DFT results

Within r2SCAN meta-GGA, EuTaN2 in R-3m, no. 166 (remark: the magnetic order is undecided) is found to have a largest atomic moment of 6.53 μB, a magnetisation of 0.00 T, a size of the spin polarisation at Fermi level of 0.0 % and a lead of parallel spins over the best other order of -2 meV per magnetic atom.